formula; space group; method; remark; energy relative to the ordered I4̄2m structure [meV/atom]
MgCu₂TiTe₄; No. 38; PBE0; doubtful: it includes the strain energy of another functional's geometry; 62.51
ordered Cd₀.₂₅Hg₀.₇₅S; No. 25; rMS-RPBEl; doubtful: it includes the strain energy of another functional's geometry; -0.238